At the DFT-r2SCAN level, β-barium metaphosphate (remark: signs depend on the cell's orientation) shows a second-order non-linear optical coefficient d14 of 0.07 pm/V. According to DFT-r2SCAN, AgHg2BS4 (Pmn21, no. 31) (remark: signs depend on the cell's orientation) has a second-order non-linear optical coefficient d33 of -62.8 pm/V, a second-order non-linear optical coefficient d32 of 22.8 pm/V and a second-order non-linear optical coefficient d31 of 20.5 pm/V.